r2SCAN run on HfZrO₄ in Pc, substitutional yttrium impurity at the zirconium site neighboring a substitutional gallium impurity at the hafnium site, chemically ordered alloy (remark: the host may rearrange around Ga_Hf–Y_Zr(+1)) finished: E(+/0) - E_VBM = -0.08 eV
HSE06 run on HgCdTe2 in P3m1, Li on Hg's site finished: acceptor ionization energy (0/-) = 0.04 eV, E_CBM - E(0/-) = 0.57 eV
PBE0 run on monoclinic ZrO2 in P21/c, Ca on Zr's site next to Y on Zr's site (remark: the host may rearrange around Ca_Zr–Y_Zr(0); the host may rearrange around Ca_Zr–Y_Zr(-1)) finished: acceptor ionization energy (0/-) = 1.27 eV
r2SCAN with HSE06 band edges run on AgMgVO4 in Pnma, F on O's site, site 4c at 0.38 0.25 0.71 (remark: further charges may be stable) finished: E(+/0) - E_VBM = 2.62 eV, donor ionization energy (+/0) = 1.19 eV
r2SCAN with HSE06 band edges run on 4H-SiC, substitutional molybdenum impurity at the carbon site, Wyck. 2b, frac. coords. 1/3 2/3 0.44 (remark: further charges may be stable) finished: E(3+/2+) - E_VBM = 0.57 eV, E_CBM - E(3+/2+) = 2.58 eV, E(2+/+) - E_VBM = 1.30 eV, E_CBM - E(2+/+) = 1.84 eV, E(+/0) - E_VBM = 1.81 eV, donor ionization energy (+/0) = 1.33 eV
r2SCAN with HSE06 band edges run on skutterudite Co2Ge3Te3 in R-3, N on Te's site, site 18f at 0.05 0.6 0.6 (remark: further charges may be stable) finished: E(3+/0) - E_VBM = 0.13 eV, E_CBM - E(3+/0) = 0.97 eV, acceptor ionization energy (0/-) = 0.64 eV, E_CBM - E(0/-) = 0.46 eV
HSE06 run on ScGa₇N₈ in Cm, missing scandium atom finished: acceptor ionization energy (0/-) = 1.75 eV, E_CBM - E(0/-) = 1.63 eV, E(-/2-) - E_VBM = 2.22 eV, E_CBM - E(-/2-) = 1.17 eV, E(2-/3-) - E_VBM = 2.57 eV, E_CBM - E(2-/3-) = 0.82 eV
HSE06 run on BaTeS₃ in Pnma, substitutional nitrogen impurity at the sulfur site, on the 8d position, fractional coordinates 0.12, 0.51, 0.84 finished: E(3+/2+) - E_VBM = 0.07 eV, E_CBM - E(3+/2+) = 2.61 eV, acceptor ionization energy (0/-) = 1.15 eV, E_CBM - E(0/-) = 1.54 eV
r2SCAN+rVV10 with HSE06 band edges run on TlLuTe₂ in R3̄m, substitutional iron impurity at the lutetium site (remark: further charges may be stable) finished: E(-/2-) - E_VBM = 0.62 eV, E_CBM - E(-/2-) = 0.34 eV
r2SCAN+rVV10 with HSE06 band edges run on SiSe2 in P21/c, P on Si's site, site 4e at 0.34 0.15 0.72 finished: E(+/0) - E_VBM = 1.43 eV, donor ionization energy (+/0) = 1.66 eV, acceptor ionization energy (0/-) = 1.82 eV, E_CBM - E(0/-) = 1.26 eV
r2SCAN with HSE06 band edges run on Bi4Ti3O12 in Pc, Pb on Bi's site, site 2a at 0.45 0.25 0.74 finished: E(+/-) - E_VBM = 1.08 eV, E_CBM - E(+/-) = 2.75 eV
r2SCAN with HSE06 band edges run on TaRuAs in F4̄3m, substitutional tellurium impurity at the arsenic site finished: E(+/0) - E_VBM = 1.32 eV, donor ionization energy (+/0) = 0.00 eV
HSE06 run on Al2SbAs in P-4m2, interstitial H finished: E(+/-) - E_VBM = 0.71 eV, E_CBM - E(+/-) = 0.67 eV
r2SCAN with HSE06 band edges run on brownmillerite-type Sr₂In₂O₅, substitutional fluorine impurity at the oxygen site, Wyck. 8c, x/a = 0.02, y/b = 0.74, z/c = 0.24 finished: E(+/0) - E_VBM = 2.28 eV, donor ionization energy (+/0) = 0.03 eV
r2SCAN with HSE06 band edges run on α-Si₃N₄, substitutional yttrium impurity at the silicon site, Wyck. 6c, x/a = 0.08, y/b = 0.51, z/c = 0 finished: acceptor ionization energy (0/-) = 1.77 eV, E_CBM - E(0/-) = 4.36 eV
HSE06 run on SrCu₂GeSe₄ in Ama2, hydrogen at an interstitial site finished: E(+/-) - E_VBM = 0.95 eV, E_CBM - E(+/-) = 0.74 eV